Calculated properties

Q: What does DFT (r2SCAN) give for Al5La4Sr in P4/mmm, tetragonal?
A: The shear modulus G is 26.9 GPa, the Young's modulus is 67.5 GPa, the Poisson's ratio ν is 0.25, the density is 4.56 g/cc, the bulk modulus (K) is 45.6 GPa and the universal anisotropy is 3.0.

Q: What does DFT (r2SCAN) give for AgSnSrZn2 in Imm2, orthorhombic?
A: The shear modulus G is 18.7 GPa, the Young's modulus is 50.5 GPa, the Poisson's ratio ν is 0.35, the density is 6.48 g/cc and the bulk modulus (K) is 56.5 GPa.

Q: What does r2SCAN+rVV10 give for AuBa2BrO2 in R-3m, rhombohedral?
A: The shear modulus G is 14.0 GPa, the Young's modulus is 38.2 GPa, the Poisson's ratio ν is 0.37, the density is 6.08 g/cc, the bulk modulus (K) is 47.4 GPa and the universal anisotropy is 0.68.

Task: estimate the r2SCAN+rVV10 result for zinc oxide (ZnO) in Pnma, orthorhombic.
Answer: shear modulus G 32 GPa and Young's modulus 89 GPa
As measured, ZnO (P63mc) has a shear modulus of 45.6 GPa (polycrystal, 298 K, density 5700 kg/m3, read from graph) and a Young's modulus of 125 GPa (ceramic, approximate, extrapolated to zero porosity, ultrasonic velocity).

Q: What does DFT (r2SCAN) give for GaZn5 in Amm2, orthorhombic?
A: The shear modulus G is 19.2 GPa, the Young's modulus is 52.7 GPa, the Poisson's ratio ν is 0.37, the density is 7.22 g/cc, the bulk modulus (K) is 57.2 GPa and the universal anisotropy is 2.6.

Q: What does DFT (r2SCAN) give for CuF7Ru in Imma, orthorhombic?
A: The shear modulus G is 12.6 GPa, the Young's modulus is 31.1 GPa, the Poisson's ratio ν is 0.23, the density is 3.72 g/cc, the bulk modulus (K) is 9.8 GPa and the universal anisotropy is 5.4.

Task: estimate the DFT (r2SCAN) result for BaCaCu2Zn2 in P-3m1, trigonal.
Answer: shear modulus G 9.3 GPa, Young's modulus 26.1 GPa, Poisson's ratio ν 0.40, density 5.21 g/cc, bulk modulus (K) 39.2 GPa and universal anisotropy 1.2

Q: What does DFT (r2SCAN) give for Sc5Mg2 in I4/mmm?
A: The shear modulus G is 34.8 GPa, the Young's modulus is 85.1 GPa, the Poisson's ratio ν is 0.22, the density is 2.66 g/cc, the bulk modulus (K) is 51.2 GPa and the universal anisotropy is 1.6.

Q: What does DFT (r2SCAN) give for Sc2Se3Y in Immm, orthorhombic?
A: The shear modulus G is 41.2 GPa, the Young's modulus is 107 GPa, the Poisson's ratio ν is 0.29, the density is 5.33 g/cc, the bulk modulus (K) is 85.5 GPa and the universal anisotropy is 2.1.

Q: What does DFT (r2SCAN) give for manganese borohydride (Mn(BH4)2) in I4_1/acd, tetragonal?
A: The shear modulus G is 12.8 GPa, the Young's modulus is 33.6 GPa, the Poisson's ratio ν is 0.31, the density is 1.57 g/cc, the bulk modulus (K) is 28.7 GPa and the universal anisotropy is 0.82.

Task: estimate the r2SCAN+U result for CoCrO12V4 in P1, triclinic.
Answer: shear modulus G 33.5 GPa, Young's modulus 87.2 GPa, Poisson's ratio ν 0.30, density 3.56 g/cc, bulk modulus (K) 72.0 GPa and universal anisotropy 0.46

Task: estimate the DFT (r2SCAN) result for AlIrNiTa in I-4m2, tetragonal.
Answer: shear modulus G 86.8 GPa, Young's modulus 232 GPa, Poisson's ratio ν 0.34, density 13.4 g/cc, bulk modulus (K) 234 GPa and universal anisotropy 0.55

Task: estimate the DFT (r2SCAN) result for Ca2InO6Ta in P2_1/c, monoclinic.
Answer: shear modulus G 85 GPa and Young's modulus 217 GPa

Task: estimate the DFT (r2SCAN) result for Y2PtSe in Cmcm.
Answer: shear modulus G 34.9 GPa, Young's modulus 92.6 GPa, Poisson's ratio ν 0.33, density 8.03 g/cc, bulk modulus (K) 89.7 GPa and universal anisotropy 1.5

Task: estimate the DFT (r2SCAN) result for LaMg6Sc in P4/mmm, tetragonal.
Answer: shear modulus G 29.2 GPa, Young's modulus 70.8 GPa, Poisson's ratio ν 0.21, density 2.79 g/cc, bulk modulus (K) 40.8 GPa and universal anisotropy 1.4

Task: estimate the r2SCAN+U result for CaFeP4O12 in C2/c.
Answer: shear modulus G 30.7 GPa, Young's modulus 77.3 GPa, Poisson's ratio ν 0.26, density 2.92 g/cc, bulk modulus (K) 51.4 GPa and universal anisotropy 1.4